Calculated properties

Hg2CdZnTe4 (I-4); PET-OMAD-S (machine-learned potential); lowest zone-centre optic mode frequency (negative when imaginary) 22.31 cm⁻¹; mean phonon thermal conductivity κph at a temperature of 300 K 1.205 W/m-K; κL (⊥ c, 300 K) 1.232 W/m-K; κL along the c axis at room temperature 1.151 W/m-K; Tr(κL)/3 at room temperature with zero isotopic mass variance 1.207 W/m-K
In2AlN3 (P3m1), biaxially strained by -2% in the (0001) plane; r2SCAN meta-GGA; lowest zone-centre optic mode frequency (negative when imaginary) 68.82 cm⁻¹; mean phonon thermal conductivity κph at a temperature of 300 K 65.56 W/m-K; κL (⊥ c, 300 K) 74.98 W/m-K; κL along the c axis at room temperature 46.71 W/m-K; Tr(κL)/3 at room temperature with zero isotopic mass variance 66.05 W/m-K
InGa3P2Sb2 (R3m); vdW-DF2; lowest zone-centre optic mode frequency (negative when imaginary) 26.39 cm⁻¹
Sn2Ge4SiC (Fmm2), +2.4% strain along [001], no Poisson relaxation; DFT (PBEsol); lowest zone-centre optic mode frequency (negative when imaginary) 73.01 cm⁻¹